r²SCAN predicts that Ti2TaC (P63/mmc) (under 15 GPa pressure) has a ΔV/V_0 of -7.175 %.
r²SCAN predicts that In4SeS (R-3m) (under 2 GPa pressure) has a ΔV/V_0 of -5.334 %.
r²SCAN gives Ag2NiAu (P4/mmm) (under 6 GPa pressure) a ΔV/V_0 of -3.874 %.